Calculated properties

Cs2TlIrBr6 (P-3m1); DFT (r2SCAN); net magnetic moment 0.00 μB per atom
PtLiKSe3 (C2/m, #12); vdW-DF-cx; formation energy -0.72 eV per atom
Cu3NaSe2 (P4/nmm, #129); hybrid DFT (HSE06); formation energy -0.48 eV per atom
GaFeRh2 (Fm-3m, #225); DFT (PBE); largest atomic moment 3.20 μB; magnetisation 0.90 T; size of the spin polarisation at Fermi level 86 %; lead of parallel spins over the best other order 19 meV per magnetic atom